First-principles data

When MoSi2-type TaNi2 (001)/trigonal Mg3Nb6O11 (01-12) is calculated with r2SCAN+rVV10 with HSE06 band edges (remark: this method failed a lab check: a barrier's change between two metals on one substrate), the n-SBH is 0.544 eV and the p-SBH is 0.638 eV.
We ran r2SCAN+U+rVV10 on monoclinic Co5Te4O12Cl2 (space group #15) and found that its shortest Te–O distance is 1.84 Å, its shortest Co–O distance is 2.01 Å and its shortest Co–Cl distance is 2.47 Å.
When cubic InPt4Ce (space group #216) is calculated with DFT-r2SCAN, the mean Bader charge on cerium atoms is 1.66 e, the mean Bader charge on platinum atoms is -0.58 e and the mean Bader charge on indium atoms is 0.66 e.
We ran mBEEF on hexagonal ZnCsAs (space group #194) and found that its directional harmonic mean hole mass ⟨1/mh*⟩⁻¹ is 0.111 m0.